Simulation summary

Q: What does r2SCAN+SOC give for the (110) surface of IrPdSi2 (#26) (9.0 Å thick)?
A: The calculated bandgap energy is 0.00 eV.

Q: What does r2SCAN give for Ti3SiC (#221)?
A: The calculated bandgap energy is 0.00 eV.

Task: estimate the PBEsol+D3 result for Ca2LaNaSe4 (#65).
Answer: calculated bandgap energy 1.97 eV

Task: estimate the r2SCAN result for Cu3ZrO5 (P2/c).
Answer: calculated bandgap energy 0.98 eV

Task: estimate the HSE06 result for Bi2Ge3Se6 (#160).
Answer: calculated bandgap energy 0.00 eV

Task: estimate the EV93 result for MgAl2Se4 (#111).
Answer: calculated bandgap energy 2.77 eV

Task: estimate the r2SCAN result for a (110) film of PbSbO2I (about 11 Å thick (on the ordered crystal's own axes)).
Answer: calculated bandgap energy 2.69 eV

Q: What does PBEsol give for ZnSiO3 (#72) (-1% [001] uniaxial strain)?
A: The calculated bandgap energy is 3.48 eV.